Computed values

Crystal & Symmetry & Method & Closest atomic contact between neighboring layers [Å] \\
\hline
Au2ZrTe3 & P21/m & r2SCAN+rVV10 & 3.77 \\